BaGeF6 (space group R-3m) by GGA-PBEsol (remark: without LO-TO splitting) => maximum zone-center phonon frequency (no LO-TO splitting) 600 cm⁻¹
InGaAlP3 (space group Cm) by GGA-PBEsol (remark: without LO-TO splitting) => maximum zone-center phonon frequency (no LO-TO splitting) 424 cm⁻¹